Computed values

r2SCAN meta-GGA run on Pd4Al3Ge (No. 146) finished: position of the reflectivity dip = 470 nm, reflectance R(λ_dip) = 46 %
r2SCAN meta-GGA run on Y2Ni4SnGe3 (No. 115) finished: position of the reflectivity dip = 420 nm, reflectance R(λ_dip) = 37 %
r2SCAN meta-GGA run on Sc2Ni (No. 62) finished: position of the reflectivity dip = 420 nm, reflectance R(λ_dip) = 43 %
r2SCAN meta-GGA run on TiFePtAl (F-43m) finished: position of the reflectivity dip = 560 nm, reflectance R(λ_dip) = 47 %
r2SCAN meta-GGA run on Ti4Mn3Ru (Pmmm) finished: position of the reflectivity dip = 480 nm, reflectance R(λ_dip) = 48 %
r2SCAN meta-GGA run on Mg3Ag4In (No. 123) finished: position of the reflectivity dip = 750 nm, reflectance R(λ_dip) = 52 %
r2SCAN meta-GGA run on BaCa3Pd (No. 221) finished: position of the reflectivity dip = 400 nm, reflectance R(λ_dip) = 36 %
r2SCAN meta-GGA run on Co3AuAl4 (No. 123) finished: position of the reflectivity dip = 700 nm, reflectance R(λ_dip) = 34 %
r2SCAN meta-GGA run on Co2NiPdAl4 (R-3m) finished: position of the reflectivity dip = 650 nm, reflectance R(λ_dip) = 38 %
r2SCAN+rVV10 run on NaTlTe2 (No. 187) finished: position of the reflectivity dip = 510 nm, reflectance R(λ_dip) = 18 %
r2SCAN meta-GGA run on Mg2Ni3Sn2 (No. 160) finished: position of the reflectivity dip = 480 nm, reflectance R(λ_dip) = 32 %
r2SCAN+rVV10 run on Cs2MgInSb2 (No. 72) finished: position of the reflectivity dip = 500 nm, reflectance R(λ_dip) = 29 %
r2SCAN meta-GGA run on HfRhSn (No. 190) finished: position of the reflectivity dip = 400 nm, reflectance R(λ_dip) = 46 %
r2SCAN meta-GGA run on Mg2Pt9In (No. 123) finished: position of the reflectivity dip = 670 nm, reflectance R(λ_dip) = 58 %
r2SCAN meta-GGA run on CaMg2AgIn4 (No. 166) finished: position of the reflectivity dip = 520 nm, reflectance R(λ_dip) = 69 %
r2SCAN meta-GGA run on Sr2MgZn (No. 123) finished: position of the reflectivity dip = 400 nm, reflectance R(λ_dip) = 47 %
r2SCAN meta-GGA run on BaAg2O3 (No. 59) finished: position of the reflectivity dip = 410 nm, reflectance R(λ_dip) = 16 %
r2SCAN meta-GGA run on MgHfRhIr (F-43m) finished: position of the reflectivity dip = 430 nm, reflectance R(λ_dip) = 29 %
r2SCAN meta-GGA run on NiAuZn (Cm) finished: position of the reflectivity dip = 480 nm, reflectance R(λ_dip) = 53 %
r2SCAN meta-GGA run on RhPtCuZn (F-43m) finished: position of the reflectivity dip = 480 nm, reflectance R(λ_dip) = 53 %
r2SCAN meta-GGA run on Sc4Sb3As (No. 65) finished: position of the reflectivity dip = 540 nm, reflectance R(λ_dip) = 41 %
r2SCAN+rVV10 run on Ba4TeSeI2 (No. 10) finished: position of the reflectivity dip = 610 nm, reflectance R(λ_dip) = 2 %
r2SCAN meta-GGA run on SrNi4In (F-43m) finished: position of the reflectivity dip = 390 nm, reflectance R(λ_dip) = 35 %
r2SCAN meta-GGA run on IrGaGe (No. 216) finished: position of the reflectivity dip = 570 nm, reflectance R(λ_dip) = 43 %
r2SCAN meta-GGA run on Ba7Pd2In2 (No. 65) finished: position of the reflectivity dip = 400 nm, reflectance R(λ_dip) = 35 %
r2SCAN meta-GGA run on ZrTaCo2Ir2Zn2 (No. 115) finished: position of the reflectivity dip = 420 nm, reflectance R(λ_dip) = 44 %
r2SCAN meta-GGA run on MgPdZn2 (No. 59) finished: position of the reflectivity dip = 480 nm, reflectance R(λ_dip) = 49 %
r2SCAN meta-GGA run on ScIn4 (No. 87) finished: position of the reflectivity dip = 610 nm, reflectance R(λ_dip) = 67 %